DFT results

compound  symmetry  functional  result
CsRb2I3  P-3m1  r2SCAN+rVV10  minimum rubidium–iodine bond distance d_min 3.66 angstrom; minimum cesium–iodine bond distance d_min 3.81 angstrom
FeVO4  Cmcm  r2SCAN+U  minimum vanadium–oxygen bond distance d_min 1.66 angstrom; minimum iron–oxygen bond distance d_min 1.98 angstrom
CsKSn2Bi2  P3m1, No. 156  r2SCAN+rVV10  minimum tin–bismuth bond distance d_min 2.99 angstrom; minimum potassium–bismuth bond distance d_min 3.59 angstrom; minimum cesium–bismuth bond distance d_min 3.84 angstrom
Sc6SbAs5  C2/m  r²SCAN  minimum scandium–arsenic bond distance d_min 2.69 angstrom; minimum scandium–antimony bond distance d_min 2.86 angstrom